Calculated properties

r2SCAN predicts that SrLa2YRu [P4/mmm] has an interband ε2 (0.5 eV) of 57, an interband ε2 (0.75 eV) of 38, an interband ε2 (1 eV) of 29, an interband ε2 (1.25 eV) of 23, an interband ε2 (1.5 eV) of 20 and an interband ε2 (2 eV) of 13.